* Ca2ScAsO6 in I4/m, tetragonal: r2SCAN cell volume 224.2 Å³, number of formula units Z 2
* MgSnPbBr6 in P312, trigonal: CHGNet 0.3.0 (machine-learned potential) cell volume (9 atoms) 291.9 Å³
* NbW in Pm-3m, cubic: SCAN cell volume (Z = 1) 33.33 Å³
* Li11BiO7 in C2/c, monoclinic: r2SCAN cell volume (152 atoms) 1429 Å³, volume per atom 9.400 Å³
* CsTiSe2 in C2/c, monoclinic: PBE0 cell volume (16 atoms) 584.4 Å³, volume per atom 36.53 Å³
* Rb2C3O3 in P-62m, hexagonal: r2SCAN cell volume 138.6 Å³, number of atoms in the cell 8
* Ti2Ru7 in Fmmm, orthorhombic: r2SCAN+rVV10 cell volume 519.7 Å³, number of atoms in the cell 36
* LaNbAsO in P4/nmm: r2SCAN cell volume 157.1 Å³, number of formula units Z 2, volume per atom 19.64 Å³
* BaRu2Ge2 in Fddd, orthorhombic: r2SCAN cell volume 864.0 Å³, number of atoms in the cell 40, volume per atom 21.60 Å³
* tetragonal PbWO4: r2SCAN cell volume (24 atoms) 362.3 Å³
* CaSc2HfO6 in P4/mmm, tetragonal: PBEsol cell volume 122.1 Å³, number of formula units Z 1
* NaYTe2 in R-3m, rhombohedral: r2SCAN+rVV10 cell volume (hexagonal axes, 12 atoms) 373.2 Å³
* AuSBr in P21/c, monoclinic: r2SCAN+D4 cell volume (12 atoms) 316.0 Å³
* PbAl2SnO6 in R32, rhombohedral: SevenNet-0 (machine-learned potential) cell volume (hexagonal axes, 30 atoms) 328.4 Å³, volume per atom 10.95 Å³
* ZrP2 in P6/mmm: r2SCAN cell volume 49.15 Å³, number of formula units Z 1, volume per atom 16.38 Å³
* CsAg2I2Br in P21/m, monoclinic: r2SCAN+rVV10 cell volume 425.8 Å³, number of formula units Z 2